First-principles data

r2SCAN meta-GGA gives VWMo (space group I4mm, #107) a plasma energy of 6.9 eV, a root mean square Fermi speed of 0.84 ×10⁶ m/s, a states of both spins at Fermi level of 0.38 per eV per atom, an electron phonon coupling lambda of 0.18, a transport electron phonon coupling of 0.18 and a phonon energy below which half of the transport coupling lies of 27 meV.